First-principles data

Q: What does HSE06 give for trigonal Al₅As₅GaP in P3m1, No. 156?
A: The calculated band gap is 2.11 eV.

Q: What does HSE06 give for trigonal Al₃C₄GaMg₂ in P3̄m1, No. 164?
A: The calculated direct gap Eg^dir is 2.73 eV, the calculated band gap with SOC is 2.36 eV, the mass density is 3.58 g/cm³ and the formation energy with respect to competing phases is 118 meV per atom.